DFT results

## orthorhombic NbV6W5 in Immm
r2SCAN results
real permittivity ε′ at 633 nm: 3.0
dielectric loss factor ε″ at 633 nm wavelength: 25

## orthorhombic YMg2Ir in Cmcm
r2SCAN results
real permittivity ε′ at 633 nm: -0.96
dielectric loss factor ε″ at 633 nm wavelength: 14

## La2Rh5C3 in P4/mbm
r2SCAN results
real permittivity ε′ at 633 nm: 0.68
dielectric loss factor ε″ at 633 nm wavelength: 20

## orthorhombic Ho3WB7 in Cmcm
r2SCAN results
real permittivity ε′ at 633 nm: 7.7
dielectric loss factor ε″ at 633 nm wavelength: 13

## orthorhombic LaNi5Sn2 in Immm
r2SCAN results
real permittivity ε′ at 633 nm: -4.6
dielectric loss factor ε″ at 633 nm wavelength: 13

## rhombohedral Co3Ni2 in R-3m
r2SCAN results
real permittivity ε′ at 633 nm: -11
dielectric loss factor ε″ at 633 nm wavelength: 21

## MgWIr2 in P4/mmm
r2SCAN results
real permittivity ε′ at 633 nm: -1.9
dielectric loss factor ε″ at 633 nm wavelength: 30

## orthorhombic Yb2Au in Pnma
r2SCAN results
real permittivity ε′ at 633 nm: -4.4
dielectric loss factor ε″ at 633 nm wavelength: 18

## body-centered cubic Au
r2SCAN results
real permittivity ε′ at 633 nm: -13
dielectric loss factor ε″ at 633 nm wavelength: 4.2

## orthorhombic WGe2 in Pnma
r2SCAN results
real permittivity ε′ at 633 nm: 22
dielectric loss factor ε″ at 633 nm wavelength: 10

## hexagonal Mg4RuIrSi2 in P-6m2
r2SCAN results
real permittivity ε′ at 633 nm: 1.3
dielectric loss factor ε″ at 633 nm wavelength: 11

## trigonal SrMgCu2Ge2 in P-3m1
r2SCAN results
real permittivity ε′ at 633 nm: 0.91
dielectric loss factor ε″ at 633 nm wavelength: 6.5

## tetragonal Sc3Ni2Al in P4/mmm
r2SCAN results
real permittivity ε′ at 633 nm: 0.26
dielectric loss factor ε″ at 633 nm wavelength: 13

## orthorhombic Fe3N in C2221
r2SCAN results
real permittivity ε′ at 633 nm: 1.5
dielectric loss factor ε″ at 633 nm wavelength: 25

## CaNiAs2 in Cmcm
r2SCAN results
real permittivity ε′ at 633 nm: -1.8
dielectric loss factor ε″ at 633 nm wavelength: 11

## SrNi4As2 in Cmmm
r2SCAN results
real permittivity ε′ at 633 nm: -4.8
dielectric loss factor ε″ at 633 nm wavelength: 15